Calculated properties

Crystal; Space group; Method; Remark; Result
monoclinic RhSiAs; P21/c; DFT-r2SCAN; -; total magnetic moment 0.00 μB per formula unit
rhombohedral Ag2IrCl6; R-3; r2SCAN+rVV10; -; magnetic moment 0.97 μB per formula unit
BaSr2PbSe4; Pmmm; r2SCAN+rVV10; -; net magnetic moment 0.00 μB per formula unit
orthorhombic Ca2PO3N; Pnma; DFT-r2SCAN; -; net moment per formula unit 0.00 μB
hexagonal Dy3Ag3Si2Ge; P-62m; PBEsol+U; another spin order may be lower; net magnetic moment 15.14 μB per formula unit
triclinic Cu3Nb2N3S; P1; r2SCAN+rVV10; -; net magnetic moment 0.00 μB/formula unit
rhombohedral Ti3Co4Cu; R-3m; DFT-r2SCAN; -; magnetic moment 0.00 μB per formula unit
cubic Na2InBi; Fm-3m; DFT-r2SCAN; -; total magnetic moment 0.00 μB/formula unit
tetragonal La2Co2GeSi; P4mm; DFT-r2SCAN; -; total spin moment 0.00 μB per formula unit
BaTiAs2; I-4m2; DFT-r2SCAN; -; magnetic moment 0.00 μB/formula unit
tetragonal Fe2ZnAl; P4/mmm; r2SCAN-L; other calculations of this phase find no net moment; net magnetic moment 4.31 μB/formula unit
α-disodium disilicate; -; DFT-r2SCAN; -; magnetic moment 0.00 μB per formula unit